Calculated properties

crystal, space group, functional, result
Pd2CaAs2, I4/mmm, DFT (r2SCAN), volume of the conventional unit cell 189.7 Å³; number of atoms in the cell 10; volume per atom 18.97 Å³
Mg5CaSb4, P-3m1, PET-MAD-S 1.6 (machine-learned potential), unit cell volume 272.5 Å³; number of atoms in the cell 10
ZnNaSb, P4/nmm, DFT (LDA), volume of the unit cell (Z = 2) 135.2 Å³
CaHAsO4·2H2O, Cc, r2SCAN+rVV10, unit cell volume 505.4 Å³; number of atoms in the cell 52
RhAgS2, R-3m, DFT (LDA), "volume of the conventional unit cell (hexagonal axes, 12 atoms) 220.1 Å³"
GaAg2In6, P-3m1, SOGGA, volume of the unit cell 205.5 Å³; number of atoms in the cell 9
RbZnN3O6, R3, DFT (r2SCAN), "cell volume V (hexagonal axes, Z = 3) 413.8 Å³; volume per atom 12.54 Å³"
Al5N2P3, Imm2, HISS, cell volume V 310.8 Å³; number of formula units Z 2
In3Ga2BAsSb5, Pmm2, DFT (r2SCAN), cell volume V (12 atoms) 346.6 Å³
AlZnAu2Li, P3m1, LAK, unit cell volume 89.12 Å³; number of atoms in the cell 5
Mg3Rb2Cl8, C2/m, r2SCAN+rVV10, unit cell volume (Z = 2) 715.5 Å³
B2 CuSc, Pm-3m, DFT-PBE, conventional cell volume 34.41 Å³; number of formula units Z 1
RhSc3C4, C2/m, DFT (r2SCAN), conventional cell volume 370.6 Å³; number of formula units Z 4
Cu2Al6O17B4, Cm, hybrid DFT (HSE06), volume of the conventional unit cell 635.1 Å³; number of formula units Z 2
InNiY, P-62m, BEEF-vdW, cell volume V (9 atoms) 186.3 Å³
Rh4ScGe2, P4_2/mnm, DFT (r2SCAN), cell volume V (14 atoms) 218.8 Å³; volume per atom 15.63 Å³